DFT results

[r²SCAN] C18Os8Ta21 in P-3, trigonal: conventional cell volume = 572.5 Å³, number of atoms in the cell = 47, volume per atom = 12.18 Å³
[GGA-PBEsol] Ag4Al2La in I4/mmm, tetragonal: unit cell volume (14 atoms) = 262.5 Å³, volume per atom = 18.75 Å³
[LDA] Bi3In4Sb in P-43m, cubic: cell volume V (Z = 1) = 284.5 Å³
[r²SCAN] CoGa2La6 in P-62m, hexagonal: cell volume V = 256.1 Å³, number of atoms in the cell = 9, volume per atom = 28.46 Å³
[GFN1-xTB (tight binding)] AlGa5N6 in Cm, monoclinic: conventional cell volume (Z = 2) = 308.4 Å³, volume per atom = 12.85 Å³
[GGA-PBEsol] KNaAg2Se2 in P-3m1: unit-cell volume = 144.2 Å³, number of formula units Z = 1
[SevenNet-0+D3(BJ) (machine-learned potential)] luzonite Ga3AlAs4 in P-43m: cell volume V = 182.9 Å³, number of formula units Z = 1
[r²SCAN] NbO8Ta2 in P-1, triclinic: unit cell volume (Z = 2) = 292.6 Å³